LDA run on NbV3Fe4Sb4 (P-43m) (remark: doubtful: it includes the strain energy of another functional's geometry) finished: energy of mixing from NbFeSb and VFeSb in the F-43m structure = 11.48 meV/atom